DFT results

Compound	Symmetry	Method	Result
Ni₆V₂W₂O₁₇	R32	r2SCAN+U+rVV10	unit cell volume (hexagonal axes, Z = 3) 928.3 Å³
L21 ScAu₂Al	-	r2SCAN+D3(BJ)	unit cell volume 275.8 Å³; number of atoms in the cell 16; volume per atom 17.24 Å³
Sr2Ir3Ge	R-3m	r²SCAN	unit cell volume (hexagonal axes, 18 atoms) 342.9 Å³; volume per atom 19.05 Å³
KCuH₃	I4/mcm	GGA-PBE	unit cell volume 243.7 Å³; number of formula units Z 4
W₃TeO₁₂	P1	r2SCAN+rVV10	unit cell volume (Z = 1) 195.4 Å³
Ta₇C	C2/m	r²SCAN	unit cell volume 792.0 Å³; number of formula units Z 6
luzonite-type InGa₃N₄	-	GGA-PBE	unit cell volume 101.9 Å³; number of formula units Z 1
LiSi₂N₃	Cmc2₁	r2SCAN+rVV10	unit cell volume 231.4 Å³; number of atoms in the cell 24